Simulation summary

V8SrO20 in #3 | HSE | unit cell volume: 435.6 Å³ | number of formula units Z: 1 | volume per atom: 15.02 Å³